{"compound": "Sc2Ni2Sn", "space_group": "No. 127", "method": "r2SCAN", "shear modulus G [GPa]": 43.8, "Young modulus [GPa]": 116, "Poisson's coefficient ν": 0.33, "calculated density [g/cm3]": 6.44, "bulk modulus B [GPa]": 112, "elastic anisotropy (universal index)": 0.50}
{"compound": "Y2NiIn", "space_group": "P4/mmm", "method": "r2SCAN", "shear modulus G [GPa]": 33.3, "Young modulus [GPa]": 86.8, "Poisson's coefficient ν": 0.30, "calculated density [g/cm3]": 6.39, "bulk modulus B [GPa]": 72.9, "elastic anisotropy (universal index)": 0.24}
{"compound": "CrSiF6", "space_group": "No. 2", "method": "r²SCAN+U", "shear modulus G [GPa]": 25, "Young modulus [GPa]": 58}
{"compound": "SrPTe3", "space_group": "No. 14", "method": "r²SCAN+rVV10", "shear modulus G [GPa]": 13.2, "Young modulus [GPa]": 34.5, "Poisson's coefficient ν": 0.31, "calculated density [g/cm3]": 5.08, "bulk modulus B [GPa]": 29.5, "elastic anisotropy (universal index)": 0.56}